Hf₃V₈Al in R3m by r²SCAN -> resistivity times mean free path along worst axis 21.0 ×10⁻¹⁶ Ω m², spin polarisation of current -6 %
Sc₂S₂Se in Immm, ε = +2% along [001], all other strain components zero by mBJ -> calculated band gap 1.97 eV
TiCrAu₁₀ in Pmmm, 1/1 SL by PET-OMat-S (machine-learned potential) -> volume 17.6 Å³/atom
bixbyite indium sesquioxide, fluorine at an interstitial site (Fᵢ) by HSE (remark: F_i(+1) can rearrange into a lower defect; F_i can rearrange into a lower defect; shallow levels aren't counted) -> highest stable charge 1 e
Ca₄NiO₆ in R-3c, hydrogen at an interstitial site (Hᵢ) by r²SCAN with HSE06 band edges -> transition level above valence band (+1/0) 1.76 eV, transition level below conduction band (+1/0) 1.28 eV
La₄AsP₂N in Cmcm by r²SCAN+rVV10 -> elastic constant (C11) 134 GPa, elastic constant (C12) 54.1 GPa, elastic constant (C13) 35.8 GPa, elastic constant (C22) 109 GPa, elastic constant (C23) 41.5 GPa, elastic constant (C33) 104 GPa
Ti₂ZrRuN₄ in P-6m2 by GGA-PBEsol -> density of states within about 0.2 eV of the Fermi level 0.666 states/eV per atom
LiNdSi in P4/nmm by vdW-DF-cx -> energy of formation -0.54 eV/atom
amorphous Co62Zr20B13Mo5 by r²SCAN (remark: a learned potential made the glass) -> density 8.035 g/cm³, formation energy -0.066 eV/atom
Mg₃GeO in Pm-3m by GGA-PBEsol -> lowest optical phonon at the zone centre (negative if imaginary) 155.4 cm⁻¹
BaSrVF₆ in P-31c by r²SCAN+U -> field gradient Vzz (Ba) -0.75 ×10²¹ V/m², field gradient's asymmetry (Ba) 0.00, quadrupole coupling size (Ba) 4.26 MHz, highest NQR line (Ba) 2.13 MHz, field gradient Vzz (Sr) 6.65 ×10²¹ V/m², field gradient's asymmetry (Sr) 0.00
TiCu2 in Cmmm by GGA-PBEsol -> density 7.408 g/cm³, mean distance to the nearest neighbour 2.502 Å, lattice constant a 4.384 Å, lattice constant b 13.35 Å, lattice constant c 2.679 Å, mean distance from the Cu site to its 12 nearest neighbours 2.663 Å
Gd₀.₆₂₅Sc₀.₃₇₅AlO₃ in Pnma, disordered solid solution by r²SCAN -> mixing energy 29.4 meV/atom, interaction parameter 0.627 eV per shared site, density 6.30 g/cm³, volume above Vegard's law 0.7 %
calcium selenogallate in Fddd by r²SCAN -> electron mass (along c) 0.41 m_e, electron mass (along a) 0.53 m_e, electron mass (along b) 1.7 m_e
SrZnAsF in P4/nmm, (102) face, top layer ZnF, then As by r²SCAN -> calculated gap at face 0.88 eV
L10 VIr in P4/mmm, substitutional tin on the iridium site (Sn_{Ir}), substituted fraction x = 1/16 by GGA-PBEsol -> substitution energy 0.77 eV
perovskite YGaO3 in Pnma, Cr on Ga's site, in the growth that favours it most by r²SCAN with HSE06 band edges (remark: Its formation energy is below zero at every Fermi level, so either the crystal takes up this defect in bulk, or a competing phase that would limit it isn't listed) -> formation energy with Fermi level at valence band top (charge +3) -4.50 eV, formation energy with Fermi level at valence band top (charge +2) -3.60 eV, formation energy with Fermi level at valence band top (charge +1) -2.24 eV, formation energy with Fermi level at valence band top (charge 0) -0.18 eV, formation energy with Fermi level at valence band top (charge -1) 5.46 eV
Zr3IrNi2Zn3 in P-62m, (10-10) surface, 18.3 Å film by r²SCAN -> surface energy 2.12 J/m2
V₄WMo in F-43m by r²SCAN -> nearest neighbours (V–V) 2.46 Å, nearest neighbours (V–Mo) 2.89 Å, nearest neighbours (V–W) 2.89 Å
CdC₇H₂O₆·3H₂O in P1 by r²SCAN -> field gradient Vzz (Cd) -4.21 ×10²¹ V/m², field gradient's asymmetry (Cd) 0.98
WRhNi₂ in I4/mmm by GGA-PBEsol -> energy of formation -0.13 eV/atom
AgCu in R-3m, (11-20) face, 8.3 Å thick film by WC -> calculated band gap 0.00 eV
MgRu₂Sn₂ in P4/mbm by r²SCAN -> states at the Fermi level 0.36 per eV per atom
Sb2AuTe4 in P3m1 by PET-OMat-S (machine-learned potential) (remark: doubtful: it includes the strain energy of another functional's geometry) -> energy of formation 0.06 eV/atom
Ni2TaAl in Fm-3m by r²SCAN+rVV10 -> energy of formation -0.47 eV/atom
TlCuHfSe₃ in Cmcm, electron transport by HSE06 + SOC -> Seebeck coefficient at 600 K (doping 1e+18 per cm³) -702 μV/K, Seebeck coefficient at 600 K (doping 1e+19 per cm³) -504 μV/K, Seebeck coefficient at 600 K (doping 1e+20 per cm³) -307 μV/K, Seebeck coefficient at 600 K (doping 1e+21 per cm³) -115 μV/K
spinel Y₂MgS₄ in Fd-3m, substitutional fluorine on the sulfur site (F_{S}) by HSE (remark: further charges may be stable) -> transition level above valence band (+1/0) 2.74 eV, transition level below conduction band (+1/0) 0.04 eV
K2Mg2SeS2 in C2/m by r²SCAN+rVV10 -> distance to the next valence band 0.80 eV
Ti₂Se in P6₃/mmc by mBEEF -> density of states within about 0.2 eV of the Fermi level 0.695 states/eV per atom
MgZn4S5 in I-4m2 by r²SCAN -> lowest optical phonon at the zone centre (negative if imaginary) 64.05 cm⁻¹, mean electronic relative permittivity 5.047, long-wavelength refractive index (mean over directions) 2.247, birefringence (extraordinary less ordinary index) -0.024
HfMo5 in P4/mmm by r²SCAN -> volume 16.4 Å³/atom
LaCdAsO in P4/nmm by SevenNet-0 (machine-learned potential) -> bulk modulus 61 GPa